{"formula": "B2 Co1 Ir1 Sc1", "sg": "I-4m2", "xc": "RPA@r²SCAN", "E_f [eV per atom]": -0.61}